Calculated properties

compound; symmetry; method; absorption of a small sphere in water (400 to 700 nm) [μm²/μm³]; absorption of a small sphere in water (700 to 1350 nm) [μm²/μm³]
Ba2HgBi2; Cmc21; r²SCAN+rVV10; 13; 2.4
Y2Ru5GeSi2; P4/mbm; DFT (r2SCAN); 9.8; 5.6